Computed values

Ag4Te2Se [C2/m] / r²SCAN / volume-normalised absorption cross-section of a small spherical particle in water over 400–700 nm: 11 μm²/μm³ / volume-normalised absorption cross-section of a small spherical particle in water over 700–1350 nm: 3.3 μm²/μm³
Mg$_5$Ga$_4$Al$_4$ [I4/m] / r²SCAN / volume-normalised absorption cross-section of a small spherical particle in water over 400–700 nm: 7.0 μm²/μm³ / volume-normalised absorption cross-section of a small spherical particle in water over 700–1350 nm: 2.8 μm²/μm³
ordered SnTe$_{0.75}$S$_{0.25}$ [R$\bar{3}$m] / r2SCAN+rVV10 / volume-normalised absorption cross-section of a small spherical particle in water over 400–700 nm: 8.1 μm²/μm³ / volume-normalised absorption cross-section of a small spherical particle in water over 700–1350 nm: 1.8 μm²/μm³
ScPdZn$_2$ [Fm$\bar{3}$m] / r²SCAN / volume-normalised absorption cross-section of a small spherical particle in water over 400–700 nm: 25 μm²/μm³ / volume-normalised absorption cross-section of a small spherical particle in water over 700–1350 nm: 6.7 μm²/μm³
Li$_3$Sn$_2$ [P2$_1$/m] / r²SCAN / volume-normalised absorption cross-section of a small spherical particle in water over 400–700 nm: 18 μm²/μm³ / volume-normalised absorption cross-section of a small spherical particle in water over 700–1350 nm: 4.7 μm²/μm³
CaMgAg4Zn2 [R-3m] / r²SCAN / volume-normalised absorption cross-section of a small spherical particle in water over 400–700 nm: 27 μm²/μm³ / volume-normalised absorption cross-section of a small spherical particle in water over 700–1350 nm: 1.8 μm²/μm³
La3Mg2Pd2Si4 [Immm] / r²SCAN / volume-normalised absorption cross-section of a small spherical particle in water over 400–700 nm: 15 μm²/μm³ / volume-normalised absorption cross-section of a small spherical particle in water over 700–1350 nm: 5.6 μm²/μm³
BaLaZn$_{10}$ [Pmmm] / r²SCAN / volume-normalised absorption cross-section of a small spherical particle in water over 400–700 nm: 13 μm²/μm³ / volume-normalised absorption cross-section of a small spherical particle in water over 700–1350 nm: 4.3 μm²/μm³
In$_2$Ga$_9$Sn [P4/mmm] / r²SCAN / volume-normalised absorption cross-section of a small spherical particle in water over 400–700 nm: 2.6 μm²/μm³ / volume-normalised absorption cross-section of a small spherical particle in water over 700–1350 nm: 0.87 μm²/μm³
YNi$_2$P$_2$ [P4/nmm] / r²SCAN / volume-normalised absorption cross-section of a small spherical particle in water over 400–700 nm: 16 μm²/μm³ / volume-normalised absorption cross-section of a small spherical particle in water over 700–1350 nm: 6.7 μm²/μm³
Mg2Ag3In [C2/c] / r²SCAN / volume-normalised absorption cross-section of a small spherical particle in water over 400–700 nm: 11 μm²/μm³ / volume-normalised absorption cross-section of a small spherical particle in water over 700–1350 nm: 2.7 μm²/μm³
YRuRhB$_2$ [I$\bar{4}$m2] / r²SCAN / volume-normalised absorption cross-section of a small spherical particle in water over 400–700 nm: 16 μm²/μm³ / volume-normalised absorption cross-section of a small spherical particle in water over 700–1350 nm: 8.1 μm²/μm³